Calculated properties

We ran r²SCAN with spin–orbit coupling on Al1 Ge1 Na1 (P4/nmm) (remark: The undoped crystal's own electrons and holes change the coefficient by 10 μV/K or more up to 10²⁰ per cm³ at 300 K, up to 10²¹ at 600 K and up to 10²¹ at 900 K, and the second set's often at heavier doping and lower temperature too. Those values hang on the overlap, and on giving electrons and holes the same relaxation time. r2SCAN can close a real gap. HSE06 gives these bands no gap) and found that its S (undoped, 300 K) is 36 μV/K, its S (undoped, 600 K) is 51 μV/K and its S (undoped, 900 K) is 50 μV/K.
When Al1 Pd2 Sb1 Zr2 (I-42d) is calculated with r²SCAN with spin–orbit coupling (remark: The undoped crystal's own electrons and holes change the coefficient by 10 μV/K or more up to 10¹⁹ per cm³ at 600 K and up to 10²⁰ at 900 K, and the second set's often at heavier doping and lower temperature too. Those values, of which some even have their sign reversed, hang on the gap, and on giving electrons and holes the same relaxation time. HSE06 gives these bands a gap of 0.79 eV), the S (undoped, 600 K) is -304 μV/K and the S (undoped, 900 K) is -242 μV/K.
When Na1 P1 Sn1 (P63mc) is calculated with HSE06 with spin–orbit coupling, the S (undoped, 600 K) is -190 μV/K and the S (undoped, 900 K) is -134 μV/K.
When Ba1 Li2 Si1 (Pmmn) is calculated with HSE06 with spin–orbit coupling, the intrinsic Seebeck coefficient along the c axis at 300 K is -116 μV/K, the intrinsic Seebeck coefficient along the c axis at 600 K is -147 μV/K and the intrinsic Seebeck coefficient along the c axis at 900 K is -159 μV/K.
We ran r²SCAN with spin–orbit coupling on As3 Sb1 Sn2 Zn2 (C2) (remark: The undoped crystal's own electrons and holes change the coefficient by 10 μV/K or more up to 10¹⁸ per cm³ at 300 K, up to 10¹⁹ at 600 K and up to 10¹⁹ at 900 K, and the second set's often at heavier doping and lower temperature too. Those values, of which some even have their sign reversed, hang on the gap, and on giving electrons and holes the same relaxation time. r2SCAN usually makes a gap too narrow. HSE06 gives these bands a gap of 0.46 eV) and found that its Seebeck coeff. (intrinsic, 3rd most conductive direction, 300 K) is -176 μV/K, its Seebeck coeff. (intrinsic, 3rd most conductive direction, 600 K) is -125 μV/K and its Seebeck coeff. (intrinsic, 3rd most conductive direction, 900 K) is -123 μV/K.
We ran r²SCAN with spin–orbit coupling on LaInGeS4 (P21) and found that its intrinsic Seebeck coefficient along the direction of highest electrical conductivity at 900 K is 573 μV/K, its intrinsic S at T = 900 K along the principal axis with the second-largest σ is -526 μV/K and its Seebeck coeff. (intrinsic, 3rd most conductive direction, 900 K) is 140 μV/K.
When Cd1 Cu2 Se2 Sn1 Te2 (Fmm2) is calculated with r²SCAN with spin–orbit coupling (remark: The undoped crystal's own electrons and holes change the coefficient by 10 μV/K or more up to 10¹⁹ per cm³ at 300 K, up to 10²⁰ at 600 K and up to 10²⁰ at 900 K, and the second set's often at heavier doping and lower temperature too. Those values, of which some even have their sign reversed, hang on the overlap, and on giving electrons and holes the same relaxation time. r2SCAN can close a real gap. HSE06 gives these bands a gap of 0.39 eV), the intrinsic Seebeck coefficient along the c axis at 300 K is -12 μV/K, the intrinsic Seebeck coefficient along the c axis at 600 K is -32 μV/K and the intrinsic Seebeck coefficient along the c axis at 900 K is -33 μV/K.